Calculated properties

Task: estimate the hybrid DFT (HSE06) result for Fe on Ga's site next to interstitial Ga in wurtzite GaN [P63mc] (remark: Fe_Ga–Ga_i(+3) has rearranged away from the named sites; Fe_Ga–Ga_i(+2) has rearranged away from the named sites).
Answer: transition level above valence band (+3/+2) 0.17 eV and transition level below conduction band (+3/+2) 3.03 eV

Q: What does hybrid DFT (HSE06) give for Mg vacancy in Mg2Cd2Te3Se [C2] (remark: further charges may be stable)?
A: The transition level above valence band (+2/0) is 0.50 eV, the transition level below conduction band (+2/0) is 1.83 eV, the transition level above valence band (0/-2) is 0.97 eV and the transition level below conduction band (0/-2) is 1.35 eV.

Task: estimate the r2SCAN with HSE06 band edges result for a H vacancy (VH) in Cs4H10Mg3 [Cmce, orthorhombic] (Wyckoff position 8f (0, 0.26, 0.35)).
Answer: transition level above valence band (+1/0) 2.73 eV, transition level below conduction band (+1/0) 1.54 eV, transition level above valence band (0/-1) 3.92 eV and transition level below conduction band (0/-1) 0.35 eV

Task: estimate the r2SCAN with HSE06 band edges result for F on the O site (FO) in bodieite (Bi2O10STe2) (Wyckoff position 8f (0.2, 0.27, 0.62)) (remark: further charges may be stable).
Answer: transition level above valence band (+1/-1) 3.05 eV and transition level below conduction band (+1/-1) 1.89 eV

Q: What does hybrid DFT (HSE06) give for a defect pair of a F interstitial defect and C on the O site (F_i–C_O) in monoclinic O2Zr (remark: C_O–F_i(+3) can rearrange into a lower defect; C_O–F_i(+2) can rearrange into a lower defect; C_O–F_i can rearrange into a lower defect)?
A: The transition level above valence band (+3/+2) is 2.98 eV and the transition level below conduction band (+3/+2) is 2.23 eV.

Task: estimate the hybrid DFT (HSE06) result for P on the Si site (PSi) in alpha-quartz O2Si [P3221, trigonal].
Answer: transition level above valence band (+1/-1) 6.03 eV and transition level below conduction band (+1/-1) 1.76 eV

Q: What does hybrid DFT (HSE06) give for an O vacancy (VO) in Na2O9P2U [Pna21, orthorhombic] (Wyckoff position 4a (0.22, 0.53, 0.25)) (remark: further charges may be stable)?
A: The transition level above valence band (+2/+1) is 0.62 eV, the transition level below conduction band (+2/+1) is 3.69 eV, the transition level above valence band (+1/0) is 3.16 eV and the transition level below conduction band (+1/0) is 1.15 eV.

Q: What does hybrid DFT (HSE06) give for interstitial H in tetragonal scheelite BiVO4 [I41/a]?
A: The transition level above valence band (+1/0) is 2.08 eV and the transition level below conduction band (+1/0) is 1.20 eV.

Q: What does DD-RSH-CAM give for an O vacancy (VO) in O6Si2Ti [C2/c, monoclinic] (Wyckoff position 8f (0.14, 0.49, 0.96))?
A: The transition level above valence band (+2/+1) is 4.08 eV, the transition level below conduction band (+2/+1) is 3.37 eV and the transition level above valence band (+1/0) is 6.45 eV.

Q: What does hybrid DFT (HSE06) give for a defect pair of substitutional S and substitutional N (SC–NC) in C [Fd-3m, cubic] (remark: N_C–S_C(-1) has rearranged away from the named sites)?
A: The transition level above valence band (+1/-1) is 4.19 eV and the transition level below conduction band (+1/-1) is 1.11 eV.

Task: estimate the r2SCAN+rVV10 with HSE06 band edges result for Ti on the vanadium site (Ti_V) in O5PV [P4/n, tetragonal] (remark: further charges may be stable).
Answer: transition level above valence band (0/-1) 0.93 eV and transition level below conduction band (0/-1) 2.17 eV

Task: estimate the r2SCAN with HSE06 band edges result for Li on the Mg site (LiMg) in AgAsMgO4 [I-4, tetragonal] (remark: further charges may be stable).
Answer: transition level above valence band (0/-1) 1.58 eV and transition level below conduction band (0/-1) 1.94 eV

Q: What does hybrid DFT (HSE06) give for Se on O's site in amorphous Al2O3 (mean over sites) (remark: this method failed its lab check; a learned potential made the glass)?
A: The transition level above valence band (+2/+1) is 1.99 eV, the transition level below conduction band (+2/+1) is 3.47 eV, the transition level above valence band (+1/0) is 1.69 eV, the transition level below conduction band (+1/0) is 3.78 eV, the transition level above valence band (+2/0) is 1.84 eV and the transition level below conduction band (+2/0) is 3.62 eV.

Q: What does r2SCAN+rVV10 with HSE06 band edges give for F on the Te site (FTe) in Ca3SrTe4 [Cmmm, orthorhombic] (4h site at (0.26, 0, 0.5))?
A: The transition level above valence band (+1/0) is 2.27 eV and the transition level below conduction band (+1/0) is 0.04 eV.

Q: What does r2SCAN+rVV10 with HSE06 band edges give for the Mo self-interstitial (Mo_i) in Cu2MoSe4 [P-42m, tetragonal]?
A: The transition level above valence band (+2/+1) is 0.17 eV, the transition level below conduction band (+2/+1) is 1.18 eV, the transition level above valence band (+1/0) is 0.82 eV and the transition level below conduction band (+1/0) is 0.54 eV.

Task: estimate the r2SCAN with HSE06 band edges result for an O vacancy (VO) in double perovskite La2O6PtZn (atomic position 4e: 0.35, 0.21, 0.05) (remark: further charges may be stable).
Answer: transition level above valence band (+2/+1) 0.58 eV, transition level below conduction band (+2/+1) 2.77 eV, transition level above valence band (+1/0) 1.13 eV and transition level below conduction band (+1/0) 2.22 eV

Q: What does PBE0 give for a defect pair of Ca on the Ga site and C on the O site (CaGa–CO) in beta-Ga2O3 (remark: the host may rearrange around C_O–Ca_Ga(+3); C_O–Ca_Ga(+3) may not be converged; the host may rearrange around C_O–Ca_Ga(+1))?
A: The transition level above valence band (+3/+1) is 2.86 eV.

Task: estimate the r2SCAN with HSE06 band edges result for a P vacancy (VP) in PSY [Pnma, orthorhombic].
Answer: transition level above valence band (+1/0) 0.32 eV, transition level below conduction band (+1/0) 0.58 eV, transition level above valence band (0/-1) 0.45 eV and transition level below conduction band (0/-1) 0.45 eV

Q: What does r2SCAN with HSE06 band edges give for interstitial H in Bi4Cu4S9 [Pnma]?
A: The transition level above valence band (+1/-1) is 1.32 eV and the transition level below conduction band (+1/-1) is 0.23 eV.

Q: What does hybrid DFT (HSE06) give for Co on the Ti site (CoTi) in O3SrTi [R-3c, rhombohedral] (remark: By its imaginary polar vibration the perfect crystal would distort at 0 K, and these numbers are for the undistorted form)?
A: The transition level above valence band (+3/+2) is 0.23 eV, the transition level below conduction band (+3/+2) is 3.17 eV, the transition level above valence band (+2/+1) is 0.24 eV, the transition level below conduction band (+2/+1) is 3.16 eV, the transition level above valence band (+1/0) is 0.40 eV and the transition level below conduction band (+1/0) is 3.00 eV.

Task: estimate the hybrid DFT (HSE06) result for an Ag vacancy (VAg) in AgAl2CuS4 [I-42m, tetragonal].
Answer: transition level above valence band (0/-1) 0.25 eV and transition level below conduction band (0/-1) 2.33 eV

Task: estimate the r2SCAN with HSE06 band edges result for F on S's site in Lu5GaS9 [P-1] (site 2i at 0.09 0.98 0.81).
Answer: transition level above valence band (+1/0) 2.71 eV and transition level below conduction band (+1/0) 0.05 eV

Q: What does hybrid DFT (HSE06) give for Cr on the Ba site (CrBa) in hexagonal antiperovskite Ba3NSb (remark: further charges may be stable)?
A: The transition level above valence band (+2/+1) is 0.27 eV, the transition level below conduction band (+2/+1) is 1.16 eV, the transition level above valence band (+1/0) is 0.67 eV and the transition level below conduction band (+1/0) is 0.76 eV.

Q: What does hybrid DFT (HSE06) give for In on the Cd site (InCd) in CdS [P63mc, hexagonal] (on the 2b lattice site, (x, y, z) = (1/3, 2/3, 0.17))?
A: The transition level above valence band (+1/0) is 2.14 eV and the transition level below conduction band (+1/0) is 0.03 eV.

Q: What does r2SCAN with HSE06 band edges give for an As interstitial defect (As_i) in B-O5Ta2 (remark: further charges may be stable)?
A: The transition level above valence band (+5/+3) is 2.68 eV, the transition level below conduction band (+5/+3) is 2.02 eV, the transition level above valence band (+3/-1) is 3.60 eV and the transition level below conduction band (+3/-1) is 1.09 eV.

Task: estimate the DD-RSH-CAM result for Ba on the K site (BaK) in K3NaO6Th2 [C2/c, monoclinic] (Wyckoff position 8f (0.23, 0.08, 0.5)) (remark: further charges may be stable).
Answer: transition level above valence band (+1/0) 6.61 eV, transition level below conduction band (+1/0) 0.45 eV, transition level above valence band (0/-1) 6.77 eV and transition level below conduction band (0/-1) 0.29 eV

Task: estimate the r2SCAN with HSE06 band edges result for the O self-interstitial (O_i) in AlB3Ba3O9 [R-3, rhombohedral].
Answer: transition level above valence band (+1/0) 1.01 eV, transition level below conduction band (+1/0) 5.33 eV, transition level above valence band (0/-1) 2.32 eV, transition level below conduction band (0/-1) 4.02 eV, transition level above valence band (-1/-2) 2.74 eV and transition level below conduction band (-1/-2) 3.60 eV

Task: estimate the hybrid DFT (HSE06) result for Cl on O's site in BaMgO2 [Cmcm] (site 4c at 0 0.69 0.25).
Answer: transition level above valence band (+1/0) 4.65 eV and transition level below conduction band (+1/0) 0.03 eV

Q: What does hybrid DFT (HSE06) give for Ga on the In site (GaIn) in GaInO3 [R-3, rhombohedral]?
A: The transition level above valence band (+2/+1) is 0.01 eV, the transition level below conduction band (+2/+1) is 3.41 eV, the transition level above valence band (+1/0) is 0.52 eV and the transition level below conduction band (+1/0) is 2.90 eV.

Q: What does r2SCAN with HSE06 band edges give for F on the O site (FO) in O9Sr3W2 [C2/c, monoclinic] (Wyckoff position 8f (0.12, 0.48, 0.91)) (remark: further charges may be stable)?
A: The transition level above valence band (+1/0) is 3.57 eV and the transition level below conduction band (+1/0) is 0.73 eV.

Q: What does r2SCAN with HSE06 band edges give for Al on the Si site (AlSi) in CaMgO6Si2 diopside?
A: The transition level above valence band (0/-1) is 1.51 eV and the transition level below conduction band (0/-1) is 5.49 eV.

Task: estimate the r2SCAN+rVV10 with HSE06 band edges result for F on the Se site (FSe) in antimonselite (Sb2Se3) (on the 4c site with fractional coordinates (0.24, 0.25, 0.23)) (remark: The perfect crystal gains by a distortion that a defect or a carrier set off in another calculation, so it is probably unstable at 0 K, and these numbers are for the undistorted form).
Answer: transition level above valence band (+1/-1) 0.55 eV and transition level below conduction band (+1/-1) 0.33 eV